Simulation summary

r2SCAN gives Zn3Ir2Mg2 in #12 an ε″ (interband, 3 eV) of 11 and an ε″ (interband, 5 eV) of 11.

HSE06 + SOC predicts that electrons in the conduction band of lithium carbodiimide (Li2CN2) in #139 has a thermoelectric power at 300 K and a carrier density of 1e+18 cm⁻³ of -475 uV/K, a thermoelectric power at 300 K and a carrier density of 1e+19 cm⁻³ of -280 uV/K, a thermoelectric power at 300 K and a carrier density of 1e+20 cm⁻³ of -112 uV/K and a thermoelectric power at 300 K and a carrier density of 1e+21 cm⁻³ of -35 uV/K.

r2SCAN+rVV10 predicts that C20H22Mo2N2O8 in #2 has a single-crystal elastic constant C11 of 18.6 GPa, a single-crystal elastic constant C12 of 12.5 GPa, a single-crystal elastic constant C13 of 10.3 GPa, a single-crystal elastic constant C22 of 25.3 GPa, a single-crystal elastic constant C23 of 9.3 GPa and a single-crystal elastic constant C33 of 21.6 GPa.

r2SCAN shifted to the HSE06 gap gives NbCu2NdRa2O8 in #123 a real part of the refractive index at 589 nm with the electric field perpendicular to c of 2.60 and a refractive index n in the crystallographic c direction at λ = 589 nm of 2.15.

r2SCAN+U predicts that FeMgF4 in #2 has a rigidity modulus of 35.2 GPa, a Young's modulus of 90.4 GPa, a ν of 0.28, a calculated density of 3.74 g/cm³, an inverse volume compressibility of 58.4 GPa and a universal anisotropy index A^U of 1.6.

r2SCANh predicts that RhZn8Ge6AsO24 in #2 (spin polarization neglected) has a volume per atom of 9.3 Å3/atom.

r2SCAN+rVV10 gives La6Ge2AsS3 in C2/m a rigidity modulus of 42.3 GPa, a Young's modulus of 106 GPa, a ν of 0.25, a calculated density of 5.69 g/cm³, an inverse volume compressibility of 71.1 GPa and a universal anisotropy index A^U of 0.99.

r2SCAN predicts that Hf16Al24C33 in P3m1 (no spin) has a formation enthalpy of -0.52 eV/atom.